Formula  Symmetry  Functional  Largest longitudinal piezoelectric stress coefficient [C/m²]  Largest longitudinal piezoelectric strain coefficient [pC/N]  Largest longitudinal piezoelectric voltage coefficient [mV m/N]  Largest piezoelectric shear coefficient [pC/N]  Hydrostatic piezoelectric coefficient [pC/N]  Largest coupling of a longitudinal thickness vibration [%]
K₇BaHfNb₇O₂₄  R3m  r2SCAN  5.50  50.4  82.6  98.2  16.7  33.9